## orthorhombic CsAuS (#63)
r2SCAN+rVV10 results
Bader volume averaged over Cs sites: 35.7 Å³
Bader volume averaged over Au sites: 31.1 Å³
Bader volume averaged over S sites: 29.9 Å³

## monoclinic ordered Ba₀.₃Sr₀.₆Ca₀.₁ (#11)
r2SCAN results
number of 5p electrons per barium atom in filled states: 6.0
barium 5p band centre (filled states only, Fermi level at zero): -14.57 eV

## trigonal Ru₂Mn (#164)
MACE-MPA-0 (machine-learned potential) results
remark: not the ground state
heat of formation: 0.2 eV atom⁻¹

## monoclinic La₆Ru₂Ir (#12), 99Ru Mössbauer spectrum
r2SCAN results
isomer shift (IS) at the Ru site relative to Ru metal: 0.07 mm/s
e²qQ for Ru: 0.89 mm/s
main component V_zz of the EFG tensor at Ru: 11.5 ×10²¹ V/m²
electric field gradient asymmetry η at the ruthenium nucleus: 0.24

## orthorhombic MgPt₃O₆ (#65), electrons
HSE06 + spin-orbit coupling results
maximum power factor per unit relaxation time (PF/τ) at 300 K: 19 ×10¹⁰ W/(m K² s)
maximum power factor per unit relaxation time (PF/τ) at 600 K: 41 ×10¹⁰ W/(m K² s)
maximum power factor per unit relaxation time (PF/τ) at 900 K: 54 ×10¹⁰ W/(m K² s)

## Mg3WO6 (R-3), Sm on Mg's site
r2SCAN with HSE06 band edges results
remark: further charges may be stable; 4f levels left out
donor level (+/0) above E_v: 3.61 eV
donor level (+/0) below E_c: 1.20 eV

## tetragonal Ag₄Cu₃ (#107), (100) surface, 5.6 Å thick
LDA results
remark: doubtful: the cells may differ in a second way, such as a distortion that only some of them made, so their differences needn't come from the stated change
vacuum work function: 4.6 eV

## orthorhombic Ba₂SnBi₃ (#62)
r2SCAN+rVV10 results
heat of formation: -0.8 eV atom⁻¹

## tetragonal Ta₃Nb₄In (#123)
r2SCAN results
DOS at the Fermi level: 1.01 per eV per atom

## orthorhombic SrAuIn (#62), neutral missing strontium atom (v_Sr), Sr-rich limit
r2SCAN results
defect formation energy: 2.4 eV

## CaCuHg2F8 (P-1)
r2SCAN results
theoretical minimum vertical gap between the valence and conduction bands: 1.91 eV
theoretical SOC-corrected band gap: 1.89 eV

## trigonal NbVGeC (#164)
r2SCAN results
shortest V–C distance: 2.07 angstrom
shortest Nb–C distance: 2.18 angstrom
shortest V–Ge distance: 2.60 angstrom

## monoclinic NaYAs₂O₇ (#5)
r2SCAN results
ΔE_hull: 18 meV/atom
E_coh: 4.96 eV atom⁻¹
mass density: 3.92 g/cm^3

## hexagonal Mg₅Au₃ (#193)
r2SCAN results
interband ε_2 at 0.5 eV: 148
interband ε_2 at 0.75 eV: 83
interband ε_2 at 1 eV: 71
interband ε_2 at 1.25 eV: 38
interband ε_2 at 1.5 eV: 22
interband ε_2 at 2 eV: 12

## CuNpCl5 (C2/c)
r2SCAN+U+rVV10 results
shortest Cu–Cl distance: 2.28 angstrom
shortest Np–Cl distance: 2.58 angstrom

## orthorhombic EuZrS₃ (#62)
r2SCAN results
CIE 1976 lightness: 58
CIELAB a*: 0.00
colour coordinate b*: -9
C*_ab: 9